Calculated properties

crystal, symmetry, theory, remark, result
a-(Nb2O5)0.682(La2O3)0.187(SiO2)0.131, -, r2SCAN+rVV10, a learned potential made the glass, isochoric specific heat capacity from harmonic phonons at 500 K 0.536 kJ/(kg K); isochoric specific heat capacity from harmonic phonons at 600 K 0.556 kJ/(kg K)
ZrCr2O8, "Pmn21, no. 31", DFT-r2SCAN, -, maximum phonon frequency 1091 cm^-1; maximum longitudinal phonon frequency at the Gamma point 1090 cm^-1; phonon band centre 408 cm^-1; Debye temperature from the mean phonon frequency 782 K; widest gap in the phonon density of states 348 cm^-1; zero-point energy 75.8 meV per atom
Al3GaTi2, "R-3m, no. 166", HSE03, -, mean atomic volume 15.6 Å3/atom
Sn2In2Sr3, "C2/m, no. 12", DFT-r2SCAN, -, Sr 4d partial density of states at the Fermi level per eV per Sr atom 0.31; In 5s partial density of states at the Fermi level per eV per In atom 0.024; In 5p partial density of states at the Fermi level per eV per In atom 0.34; Sn 5s partial density of states at the Fermi level per eV per Sn atom 0.019; Sn 5p partial density of states at the Fermi level per eV per Sn atom 0.31